First-principles data

Calculations on Y3AlO6 (space group R-3, no. 148) with G0W0 from r2SCAN yield a hole Fermi-surface complexity factor from one-shot GW of 4.2, a mh* (G0W0, lightest direction) of 1.81 m0, a mh* (G0W0, heaviest direction) of 2.45 m0, an assured hole complexity factor (G0W0) of 4.2 and an assured hole DOS mass mdh from single-shot GW of 5.73 m0.